Within r2SCAN, monoclinic Sn2GaY8 (C2/m, monoclinic) is found to have an energy above the convex hull of 121 meV/atom, a cohesive energy (E_coh) of 4.30 eV per atom, a density of states at the Fermi level of 0.85 per eV per atom, a γ_bare of 22.1 mJ/(mol K²), a density of 5.30 g/cm^3 and a spin-orbit-corrected formation energy per atom of -0.450 eV per atom.
Within r2SCAN, monoclinic InNdBaO4 (P21/c, monoclinic) is found to have a heat capacity at constant volume (50 K) of 37.1 J/(mol K), a heat capacity at constant volume (100 K) of 80.5 J/(mol K), a heat capacity at constant volume (200 K) of 128.1 J/(mol K), a heat capacity at constant volume (298 K) of 149.1 J/(mol K), a heat capacity at constant volume (600 K) of 167.3 J/(mol K) and a heat capacity at constant volume (1000 K) of 171.5 J/(mol K).
a-Mg0.29Zn0.29Ga0.23Hf0.19Ox was studied in r2SCAN+rVV10 (remark: a learned potential made the glass), where its vibrational entropy at 300 K equals 2.42 k_B per atom and its zero-point energy per atom equals 66.7 meV/atom.
Within PET-OMAD-S (machine-learned potential), cubic ordered Mg2Sn0.25Ge0.75 (Pm-3m, cubic) is found to have an average linear thermal expansion coefficient at 300 K of 18.14 ×10⁻⁶ K⁻¹, a Grüneisen γ(300 K) of 1.489, a C_p at 300 K of 71.73 J/(mol K) and an entropy S at T = 298.15 K of 95.97 J/(mol K).
amorphous indium zinc oxide (In0.64Zn0.36O1.32) was studied in r2SCAN+rVV10 (remark: a learned potential made the glass), where its vibrational entropy at 300 K equals 2.78 k_B per atom and its zero-point energy per atom equals 58.4 meV/atom.
Rh3CuIn2 (P4/mmm) was studied in r2SCAN, where its energy above the convex hull equals 36 meV/atom, its cohesive energy (E_coh) equals 4.49 eV per atom, its density of states at the Fermi level equals 0.49 per eV per atom, its γ_bare equals 6.96 mJ/(mol K²) and its density equals 10.97 g/cm^3.
monoclinic Ga8PtPd2 (C2/m, monoclinic) was studied in r2SCAN, where its energy above the convex hull equals 63 meV/atom, its cohesive energy (E_coh) equals 3.69 eV per atom, its density of states at the Fermi level equals 0.22 per eV per atom, its γ_bare equals 5.7 mJ/(mol K²), its density equals 8.86 g/cm^3 and its spin-orbit-corrected formation energy per atom equals -0.359 eV per atom.
monoclinic In3Mg9Ba2 (C2/c, monoclinic) was studied in r2SCAN, where its energy above the convex hull equals 4 meV/atom, its cohesive energy (E_coh) equals 2.15 eV per atom, its density of states at the Fermi level equals 0.32 per eV per atom, its γ_bare equals 10.8 mJ/(mol K²) and its density equals 3.76 g/cm^3.